Calculated properties

| Formula | Space group | Case | Theory | Remark | Result |
|---|---|---|---|---|---|
| Na5Hf2F13 | C2/m | Mg on Na's site, site 4i at 0.16 0 0.43 | r²SCAN with HSE06 band edges | further charges may be stable | zero phonon line (hole capture at charge 0) 6.92 eV; relaxation energy (hole capture at charge 0) 1.51 eV; mean phonon energy (hole capture at charge 0) 56 meV; lower bound on the Huang Rhys factor (hole capture at charge 0) 26.8; classical barrier to nonradiative capture (hole capture at charge 0) 4.82 eV; emission peak if radiative (hole capture at charge 0) 5.40 eV |
| tetragonal BaLa2Sc2O7 | P4_2/mnm, No. 136 | La antisite on the Sc site | r²SCAN with HSE06 band edges | - | zero phonon line (electron capture at charge +1) 4.58 eV; relaxation energy (electron capture at charge +1) 1.17 eV; mean phonon energy (electron capture at charge +1) 53 meV; lower bound on the Huang Rhys factor (electron capture at charge +1) 21.9; classical barrier to nonradiative capture (electron capture at charge +1) 2.49 eV; emission peak if radiative (electron capture at charge +1) 3.42 eV |
| orthorhombic BaSi6ON8 | Imm2, No. 44 | N antisite on the Si site, site multiplicity 8, Wyckoff letter e, coordinates 0.2 0.34 0.97 | r²SCAN with HSE06 band edges | further charges may be stable | zero phonon line (hole capture at charge -2) 2.96 eV; relaxation energy (hole capture at charge -2) 1.45 eV; mean phonon energy (hole capture at charge -2) 71 meV; classical barrier to nonradiative capture (hole capture at charge -2) 0.40 eV; emission peak if radiative (hole capture at charge -2) 1.52 eV; emission width at 300 K (hole capture at charge -2) 0.80 eV |
| triclinic CaGeO3 | P-1, No. 2 | O self-interstitial | r²SCAN with HSE06 band edges | - | zero phonon line (electron capture at charge -1) 2.92 eV; relaxation energy (electron capture at charge -1) 1.73 eV; mean phonon energy (electron capture at charge -1) 65 meV; lower bound on the Huang Rhys factor (electron capture at charge -1) 26.8; classical barrier to nonradiative capture (electron capture at charge -1) 0.20 eV; emission peak if radiative (electron capture at charge -1) 1.19 eV |